DFT results

According to r2SCAN+rVV10, CuZn(110) on ThO2(111) (fluorite structure) has an interfacial distance of 2.38 Å.

At the r²SCAN level, NiRu₅Ga₆ (Immm, #71) shows a mean Bader basin volume V_Bader of Ni of 12.3 Å³, a mean Bader basin volume V_Bader of Ru of 16.3 Å³ and a mean Bader basin volume V_Bader of Ga of 11.0 Å³.

At the DD-RSH-CAM level, substitutional Cl on the O site in pseudowollastonite-type BaGeO₃ (C2/c, #15) (on the 8f position with (x, y, z) = (0.22, 0.41, 0.39)) shows an E(+1/-1) - E_VBM of 5.24 eV and an E_CBM - E(+1/-1) of 2.51 eV.

At the r2SCAN+rVV10 and r2SCAN level, Ca₃Sb₂Te₂S₄ (R3̄m, #166) shows a Fröhlich coupling constant α for electrons of 0.981, an electron polaron binding energy E_p of 25 meV, a polaron-renormalized electron effective mass of 0.29 m₀, a dimensionless Fröhlich hole–phonon coupling constant of 1.87, a binding energy of the hole polaron of 47 meV and a hole-polaron mass m_pol of 1.4 m₀.